DFT results

Task: estimate the PBEsol result for the Pd-Au-Sn compound PdAuSn6 [R-3].
Answer: density of states N(E) averaged over approximately EF ± 0.2 eV 0.419 states/eV per atom

Q: What does LDA give for a (100) slab of Mo2WGe4Si2 [Fmm2] (9.2 Å thick film)?
A: The density of states N(E) averaged over approximately EF ± 0.2 eV is 0.618 states/eV per atom.